{"compound": "In3ZnBa", "space_group": "I-4m2, no. 119", "method": "r2SCAN meta-GGA", "real part of the dielectric constant at a wavelength of 633 nm": -1.4, "imaginary part of the dielectric function at 633 nm": 23}
{"compound": "antiperovskite La3AlN", "space_group": "Pm-3m", "system": "(100) surface, ending in LaAl over La2N", "method": "r2SCAN+rVV10", "work function Φ [eV]": 2.75}